Simulation summary

Crystal  Symmetry  Method  ρλ product along the least favorable axis [×10⁻¹⁶ Ω m²]
Hf₃Bi  Cmcm, #63  DFT (r2SCAN)  18.4